Sn4Ir2Ca3 (C2/m)
functional: r2SCAN
worst-axis ρ_0λ: 46.2 ×10⁻¹⁶ Ω m²

Pr3Si2O8Cl (C2/c)
functional: r2SCAN
optical dielectric constant: 3.52
ionic dielectric constant: 8.55
optical refractive index: 1.88
optical birefringence: 0.038
normal-incidence reflectivity from ε_∞: 0.093
electronic polarizability α_e: 22.0 Å³ per formula unit

V2ZrTe6 (C2/m), 2D form, 1-layer
functional: optB88-vdW
remark: doubtful: the cells may differ in a second way, such as a distortion that only some of them made, so their differences needn't come from the stated change
magnetization M: 0.30 μB/atom

Sr5Ge2N6 (C2/c), carbon replacing nitrogen, Wyck. 8f, x/a = 0.22, y/b = 0.07, z/c = 0.44
functional: r²SCAN with HSE06 band edges
number of unpaired electrons (q = +1): 0.00
number of unpaired electrons (q = 0): 1
number of unpaired electrons (q = -1): 0.00